Simulation summary

monoclinic NaLiNi(PO<sub>4</sub>)F (P2<sub>1</sub>/c)
functional: r2SCAN+U
magnitude of the Li quadrupole coupling constant: 0.115 MHz
highest NQR transition frequency for Li: 0.064 MHz
zz component of the Ni electric-field-gradient tensor in its principal axis system: -2.44 ×10²¹ V/m²
η<sub>Q</sub>(Ni): 0.17
magnitude of the Ni quadrupole coupling constant: 9.56 MHz
highest NQR transition frequency for Ni: 4.80 MHz

tetragonal MnTiMoO<sub>6</sub> (P4<sub>2</sub>nm)
functional: r2SCAN+U
energy above hull (E<sub>hull</sub>): 62 meV atom⁻¹
calculated density: 5.11 g/cm3

hexagonal Hf<sub>6</sub>NiAl<sub>2</sub> (P-62m)
functional: r2SCAN, from the optical spectrum
intraband plasma frequency: 3.86 eV

Cs2PuI2Br4 (C2/m)
functional: r2SCAN+U
V/N: 42 Å3/atom

L10 VRh
functional: DFT-PBEsol
heat of formation: -0.4 eV per atom

Tl3SCl (C2/m)
functional: HISS+SOC
calculated minimum direct band gap: 1.420 eV

orthorhombic CdSn<sub>3</sub>O<sub>4</sub> (Amm2), (001) in-plane biaxial strain of +1%
functional: r2SCAN+D3(BJ)
lowest optical phonon frequency at Γ (imaginary shown as negative): 75.09 cm⁻¹

hexagonal FrMnBr<sub>3</sub> (P6<sub>3</sub>/mmc)
functional: r2SCAN+U+rVV10
energy above hull (E<sub>hull</sub>): 0.0 meV atom⁻¹
calculated density: 5.22 g/cm3
ΔH<sub>f</sub> (incl. SOC): -1.619 eV per atom

orthorhombic La<sub>2</sub>TiIr<sub>4</sub>Ge<sub>3</sub> (C222), Co-on-Ir substitution (CoIr) (site 1 of 3), on 1 of 12 sublattice sites
functional: MACE-MPA-0 (machine-learned potential)
ΔE<sub>sub</sub>: 0.7 eV

monoclinic La<sub>2</sub>Ru<sub>2</sub>CP<sub>2</sub> (C2/m)
functional: DFT-r2SCAN
N_5d(E<sub>F</sub>) of La in states/(eV·La atom): 0.57
N_4f(E<sub>F</sub>) of La in states/(eV·La atom): 0.14
N_4d(E<sub>F</sub>) of Ru in states/(eV·Ru atom): 0.66
N_2p(E<sub>F</sub>) of C in states/(eV·C atom): 0.23
N_3p(E<sub>F</sub>) of P in states/(eV·P atom): 0.23

Mo3Mn on amorphous Al2O3
functional: r2SCAN with HSE06 band edges
remark: a learned potential made the glass; doubtful
p-type barrier height: 4.501 eV

tetragonal MgHgZn<sub>2</sub>Se<sub>4</sub> (P-4m2), (001) in-plane biaxial strain of -1.5%
functional: DFT-r2SCAN
lowest optical phonon frequency at Γ (imaginary shown as negative): 24.48 cm⁻¹

Zr2Rh2BiAs (Pm)
functional: DFT-r2SCAN
4d orbital population per Zr atom (occupied states): 2.9
occupied Zr 4d band center relative to the valence band maximum: -2.25 eV
4d orbital population per Rh atom (occupied states): 8.4
occupied Rh 4d band center relative to the valence band maximum: -2.76 eV
6s orbital population per Bi atom (occupied states): 1.6
occupied Bi 6s band center relative to the valence band maximum: -11.53 eV

φ-Mn<sub>3</sub>Al<sub>10</sub> (10-10) surface, terminated by 2 Al, with 2 Al and Mn beneath
functional: DFT-r2SCAN
direction-averaged surface stress (tensile positive): 1.0 N/m

orthorhombic Ti<sub>3</sub>Mo (Immm)
functional: DFT-r2SCAN
elastic stiffness constant C<sub>44</sub>: 51.4 GPa
elastic stiffness constant C<sub>55</sub>: 57.8 GPa
elastic stiffness constant C<sub>66</sub>: 48.0 GPa

tetragonal Th<sub>4</sub>PdAg (I422)
functional: DFT-r2SCAN
calculated density: 11.59 g/cm3
signed distance to the hull of all other phases (positive above): 18 meV atom⁻¹
crystal binding energy relative to isolated atoms: 5.40 eV per atom
N(E<sub>F</sub>): 1.01 per eV per atom

monoclinic Pa<sub>2</sub>I<sub>8</sub>Cl (C2/m)
functional: r2SCAN+rVV10
300 K effective density of valence-band states N<sub>V</sub>: 7.1e+20 cm^-3
valence-band separation E<sub>v1</sub> − E<sub>v2</sub> within the VBM spin channel: 0.90 eV
energy offset to the valence-band maximum of the other spin channel: 0.99 eV

cubic europium titanate, europium-151 Mössbauer spectra
functional: DFT-r2SCAN
δ<sub>IS</sub> (Eu, rel. to EuF<sub>3</sub>): -11.7 mm/s
europium nuclear quadrupole coupling e²Qq: 0.00 mm/s

Li3MnFeO6 (C2)
functional: r2SCAN+U
Mn magnetic moment: 2.57 μB
Fe magnetic moment: -2.68 μB

orthorhombic arsenic pentasulfide (Fdd2)
functional: DFT-r2SCAN
lowest optical phonon frequency at Γ (imaginary shown as negative): 23.79 cm⁻¹
one-third of the trace of the high-frequency dielectric tensor: 4.741
n<sub>avg</sub> (long-wavelength limit, mean over directions): 2.177
expt.: As2S5 (amorphous): refractive index = 2.2 (at 633 nm)

Ru(0001)/InSbS<sub>3</sub>(001) interface
functional: r2SCAN+rVV10
remark: this method failed a lab check: work of separation
work of separation W<sub>sep</sub>: 2.15 J m⁻²

tetragonal LuCu<sub>2</sub>Si<sub>2</sub> (I4/mmm)
functional: DFT-r2SCAN
N_5d(E<sub>F</sub>) of Lu in states/(eV·Lu atom): 0.34
N_4f(E<sub>F</sub>) of Lu in states/(eV·Lu atom): 0.002
N_3d(E<sub>F</sub>) of Cu in states/(eV·Cu atom): 0.068
N_3p(E<sub>F</sub>) of Si in states/(eV·Si atom): 0.18

orthorhombic InAl<sub>2</sub>P<sub>2</sub>N (Imm2)
functional: DFT-r2SCAN
remark: without LO-TO splitting
highest optical phonon frequency at Γ: 723 cm⁻¹

cubic VNi<sub>27</sub>Si<sub>26</sub> (Pm-3m), ISPIN = 1
functional: DFT-r2SCAN
V/N: 11 Å3/atom

MnGa2O4 (I-4)
functional: r2SCAN+U
average QTAIM atomic volume of Mn: 12.6 Å³
average QTAIM atomic volume of Ga: 8.8 Å³
average QTAIM atomic volume of O: 16.2 Å³

monoclinic Na<sub>2</sub>UB<sub>2</sub>O<sub>7</sub> (C2/c)
functional: DFT-r2SCAN
6d orbital population per U atom (occupied states): 1.7
occupied U 6d band center relative to the valence band maximum: -3.56 eV
5f orbital population per U atom (occupied states): 2.5
occupied U 5f band center relative to the valence band maximum: -1.87 eV
2p orbital population per B atom (occupied states): 1.0
occupied B 2p band center relative to the valence band maximum: -4.58 eV

hexagonal V<sub>5</sub>GaC<sub>2</sub> (10-12) surface (P6<sub>3</sub>/mmc)
functional: r2SCAN+rVV10
WF: 4.3 eV

cubic In<sub>8</sub>As<sub>7</sub>P (F-43m), small electron polaron
functional: r2SCAN+rVV10
remark: no self-trapped carrier was found
energy gain of the trapped state over the delocalized state: 0.00 eV

CdZn2Te3 (Cmc21)
functional: GAM
directionally averaged hole effective mass (harmonic mean): 0.233 m₀

Si<sub>2</sub>N<sub>2</sub>O(100) covered by PtGe<sub>2</sub>(010)
functional: r2SCAN+rVV10 with HSE06 band edges
remark: this method failed a lab check: a barrier's change between two metals on one substrate
n-type barrier height: 3.65 eV
p-type barrier height: 3.00 eV

monoclinic Hg<sub>3</sub>ZrSe<sub>2</sub>Br<sub>6</sub> (P2<sub>1</sub>/c)
functional: r2SCAN+rVV10
5d orbital population per Hg atom (occupied states): 9.9
occupied Hg 5d band center relative to the valence band maximum: -5.89 eV
4d orbital population per Zr atom (occupied states): 2.5
4p orbital population per Se atom (occupied states): 4.6
occupied Se 4p band center relative to the valence band maximum: -2.20 eV
4p orbital population per Br atom (occupied states): 5.5

Sr2Ag3Sn4Ge (P-4m2)
functional: DFT-r2SCAN
average QTAIM atomic volume of Sr: 21.2 Å³
average QTAIM atomic volume of Ag: 25.1 Å³
average QTAIM atomic volume of Sn: 28.7 Å³
average QTAIM atomic volume of Ge: 25.1 Å³